Computed values

monoclinic Hf3ZrS4Te4 in Pm, No. 6 by r²SCAN+D3(BJ) -> volume of the unit cell 320.8 Å³, number of formula units Z 1
tetragonal Hf2TiO6 in P4_2/mnm, No. 136 by r2SCAN -> volume of the unit cell 212.6 Å³, number of atoms in the cell 18
monoclinic Tl2HSeBr in P2_1/m, No. 11 by r²SCAN+rVV10 -> volume of the unit cell (10 atoms) 269.2 Å³, volume per atom 26.92 Å³
LaWN2 in P4/mmm by LDA -> volume of the unit cell (Z = 1) 55.07 Å³
Al2In2PAsSb2 in Amm2 by PET-OMat-S (machine-learned potential) -> volume of the unit cell 461.3 Å³, number of formula units Z 2
monoclinic manganese trifluoride in C2/c, No. 15 by HSE06 -> volume of the unit cell (16 atoms) 218.1 Å³, volume per atom 13.63 Å³
AlB6P7 in R3 by r2SCAN -> volume of the unit cell (hexagonal axes) 535.5 Å³, number of formula units Z 3
rhombohedral HfTa3C3Si in R3m, No. 160 by MACE-MPA-0 (machine-learned potential) -> volume of the unit cell (hexagonal axes) 310.9 Å³, number of atoms in the cell 24, volume per atom 12.95 Å³